DFT results

DFT-r2SCAN predicts that MgIn (R-3m) has a computed band gap of 0.00 eV.
DFT-HSE06 gives PbCdOF2 (No. 63) a computed band gap of 3.17 eV.
DFT-HSE06 gives stannous sulfate (No. 2) a computed band gap of 4.47 eV.
B1WC gives AlBN2 (No. 115) (at 10 GPa) a computed band gap of 4.32 eV.